Simulation summary

Ta2Mo13 [P-1]
functional: GAM
density of states within about 0.4 eV of the Fermi level: 0.527 states/eV per atom

Ti6N [P-31m, no. 162]
functional: HSE06
density of states within about 0.4 eV of the Fermi level: 0.463 states/eV per atom

W2Mo3HfN6 [P3m1, no. 156]
functional: rSCAN
density of states within about 0.4 eV of the Fermi level: 0.383 states/eV per atom

Au3RhCa4 [R-3m, no. 166], neutral missing gold atom (v_Au) (8-fold site), 32-atom cell
functional: r²SCAN
density of states within about 0.4 eV of the Fermi level: 0.459 states/eV per atom

In4Sb3Se [I-42m, no. 121], bismuth replacing antimony (Bi_Sb) (site 2 of 2), 1 in 12
functional: MS-PBEl
density of states within about 0.4 eV of the Fermi level: 0.288 states/eV per atom

AlGa4Au3Y2 [C222, no. 21], zirconium replacing yttrium (Zr_Y), 1 in 6
functional: optB88-vdW
density of states within about 0.4 eV of the Fermi level: 0.367 states/eV per atom

Ca2Ir4Ga3Al [P-4m2], neutral Ga vacancy (4-fold site), 30-atom cell
functional: HSEsol
density of states within about 0.4 eV of the Fermi level: 0.343 states/eV per atom

Pt3Al [Pm-3m]
functional: r²SCAN
density of states within about 0.4 eV of the Fermi level: 0.568 states/eV per atom

TaHfSe2Te2 [P2/m, no. 10], bismuth replacing hafnium (Bi_Hf), 1 in 4
functional: HSE06+D3(BJ)
density of states within about 0.4 eV of the Fermi level: 0.313 states/eV per atom

distrontium cuprate [Immm, no. 71], iridium replacing strontium (Ir_Sr), 1 in 10
functional: HSE06
density of states within about 0.4 eV of the Fermi level: 0.130 states/eV per atom

CrTiN [P4/nmm, no. 129], neutral titanium-on-chromium antisite (Ti_Cr), 24-atom cell
functional: HSE06
density of states within about 0.4 eV of the Fermi level: 0.402 states/eV per atom

Cu3SrS4 [Cmmm, no. 65]
functional: r²SCAN
density of states within about 0.4 eV of the Fermi level: 0.301 states/eV per atom
highest zone-centre vibration of the computed cell: 355.2 cm⁻¹

GaCd3In4Zr8 [I4/mmm, no. 139], -0.5% uniaxial strain along [001]
functional: PBEsol
density of states within about 0.4 eV of the Fermi level: 0.730 states/eV per atom
energy relative to the unstrained cell: 0.145 meV/atom
uniaxial stress, positive in tension: -0.409 GPa

AlV4W [F-43m, no. 216]
functional: rMS-RPBEl
density of states within about 0.4 eV of the Fermi level: 1.190 states/eV per atom

B1 lanthanum bismuthide
functional: PBEsol
density of states within about 0.4 eV of the Fermi level: 0.224 states/eV per atom

Ni3PtY2Si4 [P-4m2, no. 115], antimony replacing silicon (Sb_Si) (site 1 of 3), 1 in 16
functional: BEEF-vdW
density of states within about 0.4 eV of the Fermi level: 0.477 states/eV per atom

D019 Co3W, lithium replacing cobalt (Li_Co), 1 in 18
functional: PBEsol
density of states within about 0.4 eV of the Fermi level: 0.805 states/eV per atom
spin polarisation near the Fermi level: -3.80 %
net spin moment of the cell: 2.671 μB
largest spin moment on one atom: 0.354 μB

ZnNiPt2 [I4/mmm, no. 139], spins ferromagnetic
functional: HISS
density of states within about 0.4 eV of the Fermi level: 0.194 states/eV per atom
spin polarisation near the Fermi level: -1.59 %
largest spin moment on one atom: 1.416 μB

Al3N2P [P3m1, no. 156]
functional: HSE06
density of states within about 0.4 eV of the Fermi level: 0.022 states/eV per atom

diplatinum silicide [P31m, no. 157], lead replacing silicon (Pb_Si) (site 1 of 2), 1 in 9
functional: HSEsol
density of states within about 0.4 eV of the Fermi level: 0.138 states/eV per atom

Ni2CoMnTe8 [C2/m, no. 12]
functional: HSE06
remark: not the ground state
density of states within about 0.4 eV of the Fermi level: 0.313 states/eV per atom
spin polarisation near the Fermi level: 37.88 %
largest spin moment on one atom: 3.897 μB

SnPdY [P-62m, no. 189]
functional: r²SCAN
density of states within about 0.4 eV of the Fermi level: 0.370 states/eV per atom

Cu6PtNiIr2 [Pm, no. 6]
functional: r²SCAN
density of states within about 0.4 eV of the Fermi level: 0.684 states/eV per atom

Y8GeP3S4 [R-3m, no. 166], neutral missing phosphorus atom (v_P), 32-atom cell
functional: r²SCAN
remark: doubtful
density of states within about 0.4 eV of the Fermi level: 0.312 states/eV per atom